Simulation summary

[r²SCAN] Ti₅₃AlC₂₇N₂₇ [P1]: volume of the unit cell = 1056 Å³, number of formula units Z = 1, volume per atom = 9.780 Å³
[LDA] anatase HfO₂ [I4₁/amd]: conventional cell volume (Z = 4) = 162.0 Å³